Computed values

La$_{3}$Y$_{3}$Si$_{4}$ [Amm2] / DFT (r2SCAN) / conventional cell volume (20 atoms) 512.8 Å³
Ge3Si7 [Imm2] / DFT (r2SCAN) / conventional cell volume (20 atoms) 417.2 Å³
Ge$_{2}$Bi$_{2}$S$_{2}$Te$_{3}$ [Cm] / DFT-PBE / conventional cell volume (18 atoms) 579.5 Å³
CuPSe3 [P-31m] / DFT (r2SCAN) / conventional cell volume 214.3 Å³ / number of formula units Z 2